TaZr<sub>5</sub>Hf<sub>2</sub>ON<sub>7</sub> (P1), pair in the far arrangement by PET-OMat-S (machine-learned potential) => pair interaction energy (negative = attractive) 0.170 eV